DFT results

Calculations on monoclinic Y2GeBrCl [C2/m] with LDA yield a conventional cell volume of 511.2 Å³ and a number of atoms in the cell of 20.